HSE gives Mn2GaGe (space group I4mm, No. 107) a volume of the unit cell of 137.4 Å³, a number of formula units Z of 2 and a volume per atom of 17.18 Å³. rev-vdW-DF2 predicts that Cd5PbS3Se3 (space group P3m1, No. 156) has a conventional cell volume of 353.4 Å³ and a number of atoms in the cell of 12. HSE gives Ti3Fe (space group Immm) a unit cell volume of 118.3 Å³ and a number of formula units Z of 2. r²SCAN gives Cu4In3AlSe8 (space group P1, No. 1) a unit cell volume of 380.6 Å³ and a number of formula units Z of 1. TM gives Lu6In2N (space group Fm-3m) a unit cell volume (36 atoms) of 816.0 Å³ and a volume per atom of 22.67 Å³. DFT-LDA gives Nb3CN2 (space group I4/mmm, No. 139) a volume of the conventional unit cell of 126.4 Å³, a number of atoms in the cell of 12 and a volume per atom of 10.53 Å³. PET-MAD-S 1.6 (machine-learned potential) gives Ra2BiSb3O12 (space group C2, No. 5) a volume of the conventional unit cell of 602.8 Å³ and a number of formula units Z of 2. r²SCAN gives MgCd2O3 (space group Immm, No. 71) a cell volume of 143.7 Å³ and a number of atoms in the cell of 12. r²SCAN predicts that Sc3RuGa2AlZn2 (space group Amm2) has a unit-cell volume of 313.1 Å³ and a number of atoms in the cell of 18. PET-OMat-S (machine-learned potential) gives Ag2PdBr4 (space group P4/mmm, No. 123) a conventional cell volume (7 atoms) of 190.3 Å³. EAM (force field) predicts that ZrPt4Pd (space group Cmcm) has a unit cell volume of 395.0 Å³ and a number of formula units Z of 4. PET-OMat-S (machine-learned potential) predicts that CoPtNiSi3 (space group R3m) has a conventional cell volume (hexagonal axes, Z = 3) of 250.0 Å³ and a volume per atom of 13.89 Å³. MACE-MPA-0 (machine-learned potential) gives ZrSi2O6 (space group C222, No. 21) a unit cell volume of 315.0 Å³ and a number of atoms in the cell of 18. PET-MAD-S 1.6+D3(BJ) (machine-learned potential) predicts that Cu2Ga6As3PTe4 (space group Fmm2, No. 42) has a volume of the unit cell (64 atoms) of 1553 Å³. GGA-PBEsol predicts that TaMoN (space group P4/nmm, No. 129) has a volume of the conventional unit cell of 72.99 Å³ and a number of atoms in the cell of 6. PET-MAD-S 1.6 (machine-learned potential) predicts that Hf2VN3 (space group P-3m1, No. 164) has a cell volume V (Z = 1) of 64.08 Å³ and a volume per atom of 10.68 Å³. vdW-DF2 predicts that marcasite-type osmium diphosphide has a unit cell volume of 97.56 Å³ and a number of atoms in the cell of 6. r²SCAN gives titanium aluminide (space group R-3m, No. 166) a cell volume V (hexagonal axes, 6 atoms) of 99.68 Å³ and a volume per atom of 16.61 Å³. r²SCAN predicts that Ni3Sn-type ZrNi3 has a unit cell volume of 102.6 Å³ and a number of formula units Z of 2. GGA-PBEsol predicts that Mn5Ge3 (space group I4/mcm, No. 140) has a conventional cell volume of 396.0 Å³ and a number of atoms in the cell of 32. r2SCAN+D4 predicts that cyclohexasulfur (sulfur) has a volume of the conventional unit cell (hexagonal axes) of 424.3 Å³, a number of atoms in the cell of 18 and a volume per atom of 23.57 Å³. vdW-DF3-opt2 predicts that Pb3GeBr8 (space group R-3m) has a volume of the conventional unit cell (hexagonal axes) of 1201 Å³ and a number of atoms in the cell of 36. r²SCAN predicts that NiPtSi2 (space group Pmn21, No. 31) has a unit-cell volume (Z = 2) of 108.9 Å³. r²SCAN predicts that Ni3InAs (space group Pbcm) has a unit cell volume (20 atoms) of 273.6 Å³. r2SCAN+rVV10 gives orthorhombic mercuric oxide a cell volume of 128.2 Å³ and a number of atoms in the cell of 8. r2SCAN+U predicts that Li4Ni3Fe(PO4)4 (space group Pm, No. 6) has a conventional cell volume of 278.6 Å³, a number of atoms in the cell of 28 and a volume per atom of 9.950 Å³. BEEF-vdW gives PtNi (space group R-3m, No. 166) a unit cell volume (hexagonal axes) of 82.83 Å³ and a number of formula units Z of 3. LDA+U predicts that HfTiS6 (space group Pm) has a unit cell volume of 147.6 Å³ and a number of formula units Z of 1. MACE-MPA-0 (machine-learned potential) gives SnSiSb2 (space group P4/mmm, No. 123) a conventional cell volume (4 atoms) of 96.59 Å³ and a volume per atom of 24.15 Å³. r²SCAN predicts that Gd3TaO7 (space group Cmcm, No. 63) has a unit cell volume of 595.3 Å³, a number of formula units Z of 4 and a volume per atom of 13.53 Å³. SG4 gives Cu9SnRh2 (space group Immm) a unit cell volume of 302.3 Å³, a number of atoms in the cell of 24 and a volume per atom of 12.60 Å³. PET-OMAD-S (machine-learned potential) predicts that Li2MgHgAs2 (space group P-4m2, No. 115) has a volume of the unit cell of 119.6 Å³ and a number of atoms in the cell of 6.